DFT results

Formula & Symmetry & Theory & Remark & Result \\
\hline
intermetallic CoIn2 & Fm-3m & SCAN & doubtful: a missing or small moment may come from starting with too little spin, or none & density of states within about 0.2 eV of the Fermi level 0.792 states/eV per atom; mean Fermi velocity 5.255 10⁵ m/s \\
Ba2SeS2 & C2/m & DFT (PBEsol) & without LO-TO splitting & top optical phonon 250 cm⁻¹ \\